Calculated properties

HgMn3Cl8 (space group No. 166) by r²SCAN+U+rVV10 => exfoliation energy 12.4 meV/Å², exfoliation energy 50 meV/atom, layer ionisation energy 7.41 eV
Ca4Cu3Ga (space group Pmm2) by r²SCAN+rVV10 => net magnetic moment 0.00 μB per atom
La2Cu2O5 (space group No. 84) by DFT-r2SCAN => highest phonon frequency 570 cm-1, mean phonon frequency 286 cm-1, Debye temperature of the mean phonon frequency 548 K, widest phonon gap 0 cm-1, zero point energy 53.1 meV/atom, isochoric specific heat at 298 K 0.387 J/(g K)
ZnIn4 (space group I4/mmm) by DFT-r2SCAN => shear modulus 4.2 GPa, Young's modulus 12.3 GPa, Poisson ratio 0.45, density 7.29 g/cm³, hydrostatic bulk modulus 44.6 GPa, universal anisotropy index 1.3
La2FeCoSi2 (space group P-4m2) by DFT-r2SCAN => bulk modulus 49 GPa
KMgP3O9 (space group No. 188), N substitutional on O, site 6k at 0.43 0.28 0.25 by DFT-HSE06 (remark: further charges may be stable) => transition level above valence band (0/-1) 2.34 eV, transition level below conduction band (0/-1) 4.68 eV
β-Ca2SiO4 (space group P21/c), holes by r²SCAN + SOC (remark: The holes are so heavy that they may hop rather than move in bands, which the calculation assumes) => highest power factor over relaxation time (300 K) 8.0 ×10¹⁰ W/(m K² s), highest power factor over relaxation time (600 K) 7.7 ×10¹⁰ W/(m K² s), highest power factor over relaxation time (900 K) 8.1 ×10¹⁰ W/(m K² s)
Al38.5Zr2.5O52N7.1 glass by r²SCAN+rVV10 (remark: a learned potential made the glass) => Cahill-Pohl minimum thermal conductivity at 300 K 1.4 W/(m K), Cahill-Pohl minimum thermal conductivity at high temperature 1.9 W/(m K), longitudinal speed of sound 8.06 km/s, transverse speed of sound 4.38 km/s
CuAu-ordered Ga2SbAs (space group No. 115), Sb on the Ga site, in the growth that favours it most by r²SCAN+rVV10 with HSE06 band edges (remark: further charges may be stable) => formation energy with Fermi level in mid gap 1.55 eV
sudovikovite (PtSe2) by optB86b-vdW => barrier to sliding 8.21 meV/Å², barrier to sliding, at the harder gap if there are two 8.21 meV/Å²
PaI5Br (space group No. 44) by r²SCAN+rVV10 => volume 47.5 Å³ per atom
PtAsP (space group No. 14) by DFT-r2SCAN => nearest neighbours (As–P) 2.32 Å, nearest neighbours (Pt–P) 2.38 Å
Ag2SeO4 (space group No. 70) by DFT-HSE06 => calculated least direct gap 2.41 eV, calculated band gap with spin-orbit coupling 2.16 eV
anti-La2O3-type Mg3Sb2, temperature: 900, bands: hse06, carriers: holes, doping: 19 by derived from AMSET without the carriers' screening of phonons (r²SCAN's bands fitted to HSE06's, with spin-orbit coupling), and from the phonons' Boltzmann equation (r²SCAN+rVV10) => peak figure of merit with holes at 900 K for the lattice scaled from 300 K 0.68
(10-14)-oriented CaCdO2 surface (space group No. 166) by r²SCAN+rVV10 => surface ionization energy 4.67 eV
Ni2AuCuN (space group No. 123) by DFT-r2SCAN => calculated band gap 0.00 eV
Sc2Ir3Sn2 (space group No. 160) by DFT-r2SCAN => calculated band gap with spin-orbit coupling 0.00 eV
Sn4As (space group No. 166) by DFT-r2SCAN => volume 27.0 Å³ per atom
HfTaVO6 (space group No. 102), at 600 K by r²SCAN+U => frequency below which heat is carried in 100 nm grains (50%) 79 cm-1, frequency below which heat is carried in 100 nm grains (90%) 247 cm-1
Ru2Si3 (space group Pbcn), neutral Ru vacancy, site 4c at 0 0.04 0.25, Ru-rich by DFT-r2SCAN => formation energy 3.71 eV
RbTlV2O6 (space group No. 15) by DFT-r2SCAN => electrons per atom (filled shells, Rb 4p) 6.0, band centre from the valence band top (filled shells, Rb 4p) -8.49 eV, electrons per atom (filled shells, Tl 6s) 1.9, band centre from the valence band top (filled shells, Tl 6s) -2.42 eV, electrons per atom (filled shells, Tl 6p) 0.4, band centre from the valence band top (filled shells, Tl 6p) -2.62 eV
InGa (space group No. 123) by DFT (LDA) => formation energy 0.04 eV per atom
La2Ni2SbAs (space group P-6m2) by DFT-r2SCAN => states at the Fermi level 0.38 per eV per atom
Mg2SiO4 (space group No. 164), Li substitutional on Mg, site 3f at 0.5 0 0.5 by DFT-HSE06 (remark: further charges may be stable) => transition level above valence band (0/-1) 0.94 eV, transition level below conduction band (0/-1) 5.73 eV